tungsten sulfide selenide (WSeS) (C2/m, No. 12) was studied in PET-OMAD-S+D3(BJ) (machine-learned potential), where its cell volume V (Z = 4) equals 212.2 Å³.
Within DFT-HSE06, KCuF4 (I4/mcm, No. 140) is found to have a cell volume (24 atoms) of 387.4 Å³ and a volume per atom of 16.14 Å³.